Simulation summary

[DFT-r2SCAN] Sr5Nb4O15 in P-3c1: unit cell volume (48 atoms) = 639.4 Å³
[DFT-PBEsol] Y2NiCoO6 in P-6m2 (remark: not the ground state): unit cell volume (Z = 1) = 118.1 Å³, volume per atom = 11.81 Å³